Simulation summary

Formula, Symmetry, Functional, Result
hexagonal KVSe2, P63/mmc, r2SCAN meta-GGA, volume of the conventional unit cell 172.0 Å³; number of formula units Z 2; volume per atom 21.50 Å³
tetragonal Ba2TiSnO6, P4/mmm, DFT-LDA, volume of the conventional unit cell 130.8 Å³; number of formula units Z 1; volume per atom 13.08 Å³
orthorhombic WNb2Al9, Fmmm, r2SCAN meta-GGA, volume of the conventional unit cell (48 atoms) 740.6 Å³
Rb2CoTe3O12, P-1, r2SCAN+U, volume of the conventional unit cell (36 atoms) 581.4 Å³; volume per atom 16.15 Å³
TiSn3O8, Immm, rigid-ion Morse (force field), volume of the conventional unit cell 278.2 Å³; number of atoms in the cell 24; volume per atom 11.59 Å³
cubic FeTaF6, Fm-3m, PET-OMat-S (machine-learned potential), volume of the conventional unit cell (32 atoms) 541.0 Å³
ZnVSiO5, P-1, r2SCAN+U, volume of the conventional unit cell (Z = 2) 173.6 Å³
monoclinic Ni2Cu13Sb12, C2, GGA-PBE, volume of the conventional unit cell 998.5 Å³; number of atoms in the cell 54
monoclinic Cs2Na2ThO4, C2/m, r2SCAN meta-GGA, volume of the conventional unit cell (18 atoms) 374.8 Å³; volume per atom 20.82 Å³
LiMgPd, P4/nmm, r2SCAN meta-GGA, volume of the conventional unit cell 96.60 Å³; number of formula units Z 2
Y5AsS4, Immm, r2SCAN meta-GGA, volume of the conventional unit cell 436.6 Å³; number of formula units Z 2
HMnOI, Pmc21, GGA-PBEsol, volume of the conventional unit cell (8 atoms) 127.5 Å³
cubic MnZrF6, Fm-3m, AM05, volume of the conventional unit cell 558.8 Å³; number of atoms in the cell 32; volume per atom 17.46 Å³
orthorhombic Ag3Pd3InSb, Imm2, MS-PBEl, volume of the conventional unit cell 277.7 Å³; number of atoms in the cell 16
cubic BaSnO3, Pm-3m, GGA-PBE, volume of the conventional unit cell (Z = 1) 72.75 Å³
tetragonal AuAlTe2, I-42d, r2SCAN+D3(BJ), volume of the conventional unit cell 471.4 Å³; number of atoms in the cell 16; volume per atom 29.46 Å³
tetragonal Pt2ThSe4, I41/a, r2SCAN meta-GGA, volume of the conventional unit cell (Z = 4) 650.4 Å³
WN2, P-6m2, r2SCAN meta-GGA, volume of the conventional unit cell (Z = 1) 28.53 Å³; volume per atom 9.510 Å³
Nb5W4, P-3m1, OFR2, volume of the conventional unit cell 150.1 Å³; number of atoms in the cell 9; volume per atom 16.68 Å³
orthorhombic ordered AlP0.5As0.5, Pmc21, vdW-DF, volume of the conventional unit cell 184.1 Å³; number of atoms in the cell 8
tetragonal CaY2Pt3, P4/mmm, MS-B86bl, volume of the conventional unit cell 128.5 Å³; number of formula units Z 1
AlNb4Mo5, P4/mmm, PET-OMat-S (machine-learned potential), volume of the conventional unit cell 166.7 Å³; number of atoms in the cell 10; volume per atom 16.67 Å³
orthorhombic KGaOSe, Pmm2, GGA-PBEsol, volume of the conventional unit cell (4 atoms) 87.99 Å³; volume per atom 22.00 Å³
tetragonal NbCuAl, I4mm, GGA-PBEsol, volume of the conventional unit cell 86.90 Å³; number of formula units Z 2